## TiFe2Pd6 (Fmmm, #69)
r2SCAN + spin-orbit coupling results
orbital moments (spins along b, Ti): -0.007 μB
orbital moments (spins along c, Ti): -0.001 μB

## Cu2CdGeSe4 (Pc, #7), conduction-band electrons
r2SCAN + spin-orbit coupling results
remark: The undoped crystal's own electrons and holes change the coefficient by 10 μV/K or more up to 10¹⁸ per cm³ at 600 K and up to 10¹⁹ at 900 K, and the second set's often at heavier doping and lower temperature too. Those values hang on the gap, and on giving electrons and holes the same relaxation time. r2SCAN usually makes a gap too narrow. HSE06 gives these bands a gap of 0.85 eV
Seebeck coefficient at 600 K (doping 1e+18 per cm³): -154 μV/K
Seebeck coefficient at 600 K (doping 1e+19 per cm³): -105 μV/K
Seebeck coefficient at 600 K (doping 1e+20 per cm³): -80 μV/K

## Ti4GaN2 (Cmcm, #63)
r2SCAN+DMFT at 600 K results
magnetic ions' share of the states at the poorer edge of the gap by DMFT, taken as 0 if there is no gap or a wide band sets it: 0.00 %

## Be(0001) on a CoSi2(111) substrate
r2SCAN+rVV10 results
work of separation: 2.81 J/m²
work of adhesion (at most twice the metal's surface energy): 2.81 J/m²
contact angle: 66 degrees
spacing: 1.85 Å

## Ag6Au3Sn (P21/m)
DFT (r2SCAN) results
electrons per atom (filled shells, Ag 4d): 9.9
band centre from the Fermi level (filled shells, Ag 4d): -4.84 eV
electrons per atom (filled shells, Au 5d): 9.8
band centre from the Fermi level (filled shells, Au 5d): -4.28 eV
electrons per atom (filled shells, Sn 5s): 1.7
band centre from the Fermi level (filled shells, Sn 5s): -7.30 eV

## Pb3SnSe4 (I4/mmm, #139), neutral vacancy on the selenium sublattice (V_Se) (next to 5 Pb and 1 Sn), pure-element reservoirs, 32-atom supercell
MACE-MPA-0 (machine-learned potential) results
formation energy: 1.94 eV

## B19 TiPd, uniaxial strain ε = +1% along [001]
SOGGA results
density of states within about 0.2 eV of the Fermi level: 1.148 states/eV per atom
mean Fermi velocity: 2.998 10⁵ m/s
energy relative to the unstrained cell: 0.670 meV/atom
uniaxial stress, positive in tension: 1.914 GPa

## NiO2 (R-3m, #166)
r2SCAN+U and r2SCAN+U+rVV10 results
highest polar longitudinal frequency: 699 cm-1

## NiSbSn (R-3m), -1% biaxial strain in the (0001) plane
rMS-RPBEl results
density of states within about 0.2 eV of the Fermi level: 0.525 states/eV per atom

## Ca2Zn2P3 (P-1, #2), arsenic at the phosphorus position (As_P) (next to 3 Ca and 4 Zn), 1 out of 12
DFT-PBEsol results
theoretical widest gap near the Fermi level: 0.267 eV
theoretical gap between filled and empty levels: 0.267 eV

## Cs3GaTe3 (C2/m, #12)
r2SCAN+rVV10 shifted to the HSE06 gap results
refractive index at long wavelengths: 2.15
electronic permittivity: 4.61
refractive index at 589 nm: 2.30
birefringence at long wavelengths: 0.119
birefringence at 589 nm: 0.161
onset of direct absorption at 1 per μm: 2.78 eV

## La2Zn4InGa3 (P-4m2)
DFT (r2SCAN) results
formation energy: -0.56 eV/atom

## LaPtTe (C2/m, #12)
r2SCAN+rVV10 results
states at Fermi level with spin-orbit coupling: 0.04 per eV per atom

## PbCeV2O8 (I-4m2)
DFT (r2SCAN) results
nearest neighbours (V–O): 1.71 Å
nearest neighbours (Ce–O): 2.38 Å
nearest neighbours (Pb–O): 2.47 Å

## NaSb (P2_1/c, #14)
HSE06 + spin-orbit coupling results
undoped conductivity over relaxation time (best conducting, 600 K): 0.0015 ×10¹⁸ per Ω m s
undoped conductivity over relaxation time (best conducting, 900 K): 0.046 ×10¹⁸ per Ω m s
undoped conductivity over relaxation time (second, 600 K): 0.0013 ×10¹⁸ per Ω m s
undoped conductivity over relaxation time (second, 900 K): 0.043 ×10¹⁸ per Ω m s
undoped conductivity over relaxation time (third, 600 K): 0.0013 ×10¹⁸ per Ω m s
undoped conductivity over relaxation time (third, 900 K): 0.039 ×10¹⁸ per Ω m s

## MnSb(10-10)/rhombohedral BaTiO3(11-20) junction
r2SCAN+rVV10 results
remark: this method failed a lab check: work of separation
work of separation: 0.56 J/m²

## monoclinic ZrO2, niobium–vacancy pair moving on the zirconium sublattice, q = -3
RPA+ on HSE06's orbitals results
remark: this method missed its lab check
migration barrier (along [0 0 1]): 3.26 eV

## MgPbZn2Te4 (Amm2, #38), lattice parameters set to MgCdZn2Te4 values
LAK results
hole mass (harmonic mean over directions): 0.387 m_e

## NiSn4 (Ccce, #68)
DFT (r2SCAN) results
elastic constant (C11): 128 GPa
elastic constant (C12): 43.9 GPa
elastic constant (C13): 40.7 GPa
elastic constant (C22): 72.2 GPa
elastic constant (C23): 35.6 GPa
elastic constant (C33): 125 GPa

## Ni5GeO4(BO3)2 (Pmc2_1, #26)
r2SCAN+U results
mean Bader charge (Ni): 1.33 e
mean Bader charge (Ge): 2.46 e
mean Bader charge (B): 2.41 e
mean Bader charge (O): -1.39 e

## La4CoPt (C2/c, #15)
DFT (r2SCAN) results
formation energy: -0.44 eV/atom

## SrCaSb (I4/mmm), at 2 GPa
DFT (r2SCAN) results
theoretical smallest direct gap: 0.301 eV

## Ni2Mo3O8 (P6_3mc, #186)
r2SCAN+U results
volume: 10.9 Å³/atom

## SrCaSn2N4 (P4mm, #99)
hybrid DFT (HSE06) results
lowest optical phonon at the zone centre (negative if imaginary): 48.96 cm⁻¹